Calculated properties

Calculations on Hg₂SnSiAs₄ (No. 82) with r2SCAN+rVV10 yield a magnetization M of 0.00 μB/atom.

Calculations on In7V4Se14 (P3) with DFT (r2SCAN) (remark: the magnetic order is undecided) yield a magnetization M of 0.21 μB/atom.